* tetragonal ordered ZnSe0.5Te0.5 (P-4m2): GW (G0W0@PBE) computed smallest valence-to-conduction band gap at the same k-point 1.806 eV; vs measured: ZnSe0.5Te0.5 (alloy, F-43m): band gap 2.12 eV